First-principles data

monoclinic LiYSiO4 in No. 14
functional: r2SCAN meta-GGA
mean phonon frequency (Li): 391 cm-1
mean phonon frequency (Y): 197 cm-1
mean phonon frequency (Si): 590 cm-1
mean phonon frequency (O): 483 cm-1

orthorhombic CuInTeS in No. 24
functional: r2SCAN+rVV10
mean phonon frequency: 149 cm-1
Debye temperature of the mean phonon frequency: 286 K
widest phonon gap: 56 cm-1
zero point energy: 27.7 meV/atom
isochoric specific heat at 298 K: 0.279 J/(g K)

monoclinic ZrS2 in No. 11
functional: r2SCAN meta-GGA
mean phonon frequency (Zr): 166 cm-1
mean phonon frequency (S): 256 cm-1

α-LiSiON
functional: r2SCAN meta-GGA
mean phonon frequency (Li): 408 cm-1
mean phonon frequency (Si): 554 cm-1
mean phonon frequency (O): 480 cm-1
mean phonon frequency (N): 683 cm-1

rhombohedral TlDySe2 in No. 166
functional: r2SCAN+rVV10
mean phonon frequency (Tl): 44 cm-1
mean phonon frequency (Dy): 102 cm-1
mean phonon frequency (Se): 131 cm-1

hexagonal TiCrAs in No. 189
functional: r2SCAN meta-GGA
mean phonon frequency (Ti): 205 cm-1
mean phonon frequency (Cr): 218 cm-1
mean phonon frequency (As): 200 cm-1

orthorhombic Ba2MgAsP in No. 36
functional: r2SCAN+rVV10
mean phonon frequency (Ba): 87 cm-1
mean phonon frequency (Mg): 217 cm-1
mean phonon frequency (As): 129 cm-1
mean phonon frequency (P): 210 cm-1

TaO(AsO4) in P4/n
functional: r2SCAN meta-GGA
mean phonon frequency (Ta): 184 cm-1
mean phonon frequency (As): 344 cm-1
mean phonon frequency (O): 477 cm-1